Task: estimate the DFT (r2SCAN) result for ZnGeAsP (R3m, #160).
Answer: heat capacity at 50 K and constant volume 25.6 J/(mol K), heat capacity at 100 K and constant volume 54.4 J/(mol K), heat capacity at 200 K and constant volume 81.6 J/(mol K), heat capacity at 298 K and constant volume 90.4 J/(mol K), heat capacity at 600 K and constant volume 97.2 J/(mol K) and heat capacity at 1000 K and constant volume 98.8 J/(mol K)

Task: estimate the DFT-PBEsol result for ZrSnTe (P4/nmm).
Answer: lowest optical phonon frequency at Γ (imaginary shown as negative) 80.41 cm⁻¹, average linear CTE at 300 K 10.29 ×10⁻⁶ K⁻¹, linear thermal expansion coefficient perpendicular to the c axis at 300 K 11.10 ×10⁻⁶ K⁻¹, linear expansion coefficient α_∥c at 300 K 8.675 ×10⁻⁶ K⁻¹, Grüneisen γ(300 K) 1.698 and molar heat capacity at constant pressure and 300 K 73.71 J/(mol K)

Task: estimate the PBEsol+DMFT result for Sc4Ru3In (P4/mmm, #123).
Answer: electronic specific heat coefficient 10.880 mJ/(mol K²)

Q: What does PBEsol+DMFT give for Sc2CoAs (Amm2, #38)?
A: The electronic specific heat coefficient is 9.088 mJ/(mol K²).

Q: What does DFT (r2SCAN) give for MnRu (Pm-3m, #221)?
A: The energy above the ground-state hull is 0.0 meV atom⁻¹, the crystal binding energy relative to isolated atoms is 4.88 eV/atom, the DOS at the Fermi level is 0.49 per eV per atom, the Sommerfeld parameter γ from the bare DOS at E_F is 2.28 mJ/(mol K²) and the density is 9.66 g cm⁻³.

Task: estimate the PET-OMAD-S (machine-learned potential) result for ordered Ge0.5Sn0.5O2 (P2/c, #13).
Answer: lowest optical phonon frequency at Γ (imaginary shown as negative) 147.3 cm⁻¹, average linear CTE at 300 K 5.134 ×10⁻⁶ K⁻¹, Grüneisen γ(300 K) 1.096, molar heat capacity at constant pressure and 300 K 54.84 J/(mol K) and third-law entropy at 298.15 K 48.42 J/(mol K)

Task: estimate the r2SCAN+rVV10 result for a-Ga0.43Ge0.3Zn0.27O1.515 (remark: a learned potential made the glass).
Answer: phonon entropy S_ph (T = 300 K) 2.41 k_B per atom and vibrational zero-point energy 71.1 meV atom⁻¹

Q: What does PBEsol+DMFT give for PtPd2In (P4/mmm, #123)?
A: The electronic specific heat coefficient is 5.556 mJ/(mol K²).

Q: What does DFT (r2SCAN) give for Y3(SeO3)4F (P63)?
A: The heat capacity at 50 K and constant volume is 80 J/(mol K), the heat capacity at 100 K and constant volume is 186 J/(mol K), the heat capacity at 200 K and constant volume is 316 J/(mol K), the heat capacity at 298 K and constant volume is 384 J/(mol K), the heat capacity at 600 K and constant volume is 460 J/(mol K) and the heat capacity at 1000 K and constant volume is 484 J/(mol K).

Task: estimate the PBEsol+DMFT result for ScHfV2P2 (I4mm, #107).
Answer: electronic specific heat coefficient 6.624 mJ/(mol K²)

Q: What does DFT (r2SCAN) give for BaBiRuO6 (P312)?
A: The heat capacity at 50 K and constant volume is 41.4 J/(mol K), the heat capacity at 100 K and constant volume is 82.8 J/(mol K), the heat capacity at 200 K and constant volume is 144.0 J/(mol K), the heat capacity at 298 K and constant volume is 177.3 J/(mol K), the heat capacity at 600 K and constant volume is 210.6 J/(mol K) and the heat capacity at 1000 K and constant volume is 218.7 J/(mol K).

Q: What does r2SCAN, harmonic give for ordered Y2Se0.5S2.5 (C2/m, #12)?
A: The upper bound over lower bound of the lowest forbidden phonon frequency range (DFT-r2SCAN, 1 if there is none) is 1, the vibrational zero-point energy at the r²SCAN level is 34.0 meV atom⁻¹ and the S_vib(298 K, r2SCAN) is 159.5 J/(mol K).

Task: estimate the PBEsol+DMFT result for IrRhZn4Si2 (P-6m2).
Answer: electronic specific heat coefficient 3.400 mJ/(mol K²)

Q: What does DFT (r2SCAN) give for Hf5Al2C3 (R-3m, #166)?
A: The equilibrium volume at 300 K is 15.90 Å^3/atom, the theoretical density at a temperature of 300 K is 10.26 g cm⁻³, the bulk modulus K_0 in the static approximation is 155 GPa, the bulk modulus of elasticity at 0 K is 152 GPa, the bulk modulus of elasticity at 300 K is 150 GPa and the isobaric heat capacity at 300 K is 209 J/(mol K).

Task: estimate the harmonic phonons in HSE06 (as a correction to r2SCAN's) result for CuInTeS (I212121, #24).
Answer: HSE06 vibrational entropy S_vib at 298 K 155.6 J/(mol K), lattice heat capacity at 298 K from HSE06 harmonic phonons 94.8 J/(mol K), HSE06 ratio of the top to the bottom of the first phonon gap (1 if gapless) 1.15, highest Γ-point phonon frequency without LO-TO splitting (HSE06) 285 cm⁻¹, wavenumber of the largest imaginary mode at the HSE06 level (written as negative, 0 if absent) 0 cm⁻¹ and lowest HSE06 optical phonon frequency at Γ (negative if imaginary) 58 cm⁻¹

Q: What does PBEsol+DMFT give for Pd2LiSn (Fm-3m, #225)?
A: The electronic specific heat coefficient is 3.280 mJ/(mol K²).

Task: estimate the r2SCAN, quasi-harmonic to first order, at constant pressure, with the electrons' part, if any result for ZrAl4C4 (P-3m1, #164).
Answer: r2SCAN isobaric heat capacity at 300 K 156.6 J/(mol K)

Q: What does DFT (r2SCAN) give for Y2Au3Al5 (Cmc21)?
A: The energy above the ground-state hull is 18 meV atom⁻¹, the crystal binding energy relative to isolated atoms is 4.37 eV/atom, the DOS at the Fermi level is 0.29 per eV per atom, the Sommerfeld parameter γ from the bare DOS at E_F is 6.7 mJ/(mol K²), the density is 7.93 g cm⁻³ and the formation energy with SOC is -0.757 eV/atom.

Q: What does PBEsol+DMFT give for FeCoNi (P3m1, #156) (in the RuCoNi lattice)?
A: The electronic specific heat coefficient is 50.55 mJ/(mol K²).

Q: What does DFT (r2SCAN) give for Hf2Cr3Fe (C2/m, #12)?
A: The energy above the ground-state hull is 105 meV atom⁻¹, the crystal binding energy relative to isolated atoms is 4.60 eV/atom, the DOS at the Fermi level is 0.57 per eV per atom, the Sommerfeld parameter γ from the bare DOS at E_F is 8.10 mJ/(mol K²), the density is 10.39 g cm⁻³ and the formation energy with SOC is 0.037 eV/atom.

Task: estimate the DFT (r2SCAN) result for Ag2GaBS4 (I-4, #82).
Answer: heat capacity at 50 K and constant volume 55.2 J/(mol K), heat capacity at 100 K and constant volume 97.6 J/(mol K), heat capacity at 200 K and constant volume 148.8 J/(mol K), heat capacity at 298 K and constant volume 171.2 J/(mol K), heat capacity at 600 K and constant volume 191.2 J/(mol K) and heat capacity at 1000 K and constant volume 196.0 J/(mol K)

Task: estimate the DFT (r2SCAN) result for Rh4Zn3Si (R-3m).
Answer: energy above the ground-state hull 0.0 meV atom⁻¹, crystal binding energy relative to isolated atoms 4.51 eV/atom, DOS at the Fermi level 0.28 per eV per atom, Sommerfeld parameter γ from the bare DOS at E_F 5.20 mJ/(mol K²) and density 10.14 g cm⁻³

Q: What does r2SCAN, harmonic give for Th3TlC2 (P63/mmc, #194)?
A: The upper bound over lower bound of the lowest forbidden phonon frequency range (DFT-r2SCAN, 1 if there is none) is 2.13, the vibrational zero-point energy at the r²SCAN level is 31.9 meV atom⁻¹ and the S_vib(298 K, r2SCAN) is 230.4 J/(mol K).

Task: estimate the first-order quasi-harmonic phonons in HSE06 (with r2SCAN's k-mesh correction) result for ordered Mg0.5Zn0.5S (P-4m2, #115).
Answer: B_Reuss at 300 K from HSE06 64.8 GPa, mean linear thermal expansion coefficient from 300 to 1000 K calculated with HSE06 7.3 ×10⁻⁶ K⁻¹, α_L (directional avg., 300 K, HSE06) 6.3 ×10⁻⁶ K⁻¹, mode-averaged Gruneisen parameter ⟨γ⟩ from HSE06 at T = 300 K 0.71, specific heat at constant pressure at 300 K calculated with HSE06 44.6 J/(mol K) and thermal pressure coefficient γ_V at 300 K calculated with HSE06 1.23 MPa/K

Task: estimate the PBEsol+DMFT result for CoPt4Cu7 (P2/m, #10).
Answer: electronic specific heat coefficient 48.14 mJ/(mol K²)

Q: What does DFT (r2SCAN) give for cesium peroxydisulfate (Cs2S2O8) (P21/c, #14)?
A: The 50 K vibrational entropy is 67 J/(mol K), the 100 K vibrational entropy is 143 J/(mol K), the 200 K vibrational entropy is 245 J/(mol K), the 298 K vibrational entropy is 320 J/(mol K), the 600 K vibrational entropy is 485 J/(mol K) and the 1000 K vibrational entropy is 624 J/(mol K).

Q: What does DFT (r2SCAN) give for Ca2NiIrSn2 (Ibam, #72)?
A: The energy above the ground-state hull is 42 meV atom⁻¹, the crystal binding energy relative to isolated atoms is 4.28 eV/atom, the DOS at the Fermi level is 0.62 per eV per atom, the Sommerfeld parameter γ from the bare DOS at E_F is 8.76 mJ/(mol K²), the density is 6.90 g cm⁻³ and the formation energy with SOC is -0.530 eV/atom.

Task: estimate the PBEsol+DMFT result for BaTiAs2 (P63/mmc, #194) (in the BaHfAs2 lattice).
Answer: electronic specific heat coefficient 2.452 mJ/(mol K²)

Task: estimate the r2SCAN+rVV10 result for Mn2SnTe4 (Pnma, #62).
Answer: energy above the ground-state hull 55 meV atom⁻¹, crystal binding energy relative to isolated atoms 3.28 eV/atom, DOS at the Fermi level 0.06 per eV per atom, Sommerfeld parameter γ from the bare DOS at E_F 0.98 mJ/(mol K²), density 5.78 g cm⁻³ and formation energy with SOC -0.357 eV/atom

Task: estimate the PBEsol+DMFT result for TaNb2WS8 (Pmm2, #25).
Answer: electronic specific heat coefficient 16.10 mJ/(mol K²)

Q: What does DFT (r2SCAN) give for hcp iridium (Ir) (P63/mmc, #194)?
A: The lowest optical phonon frequency at Γ (imaginary shown as negative) is 123.7 cm⁻¹, the average linear CTE at 300 K is 6.952 ×10⁻⁶ K⁻¹, the linear thermal expansion coefficient perpendicular to the c axis at 300 K is 6.897 ×10⁻⁶ K⁻¹, the linear expansion coefficient α_∥c at 300 K is 7.061 ×10⁻⁶ K⁻¹, the Grüneisen γ(300 K) is 2.725 and the molar heat capacity at constant pressure and 300 K is 25.27 J/(mol K).
Measurements on Ir (A1 (fcc), Fm-3m) find a heat capacity of 25.6 J/(mol K) (298 K). Measurements on Ir (Fm-3m) find a linear thermal expansion coefficient of 6.4 10⁻⁶/K (298 K) and a Grüneisen parameter of 1.97. Measurements on Ir (fcc, Fm-3m) find a linear thermal expansion coefficient of 6.5 10⁻⁶/K (293 to 373 K) and a linear thermal expansion coefficient of 6.84 10⁻⁶/K.

Task: estimate the PBEsol+DMFT result for CuNiCo4 (F-43m, #216).
Answer: electronic specific heat coefficient 177.54 mJ/(mol K²)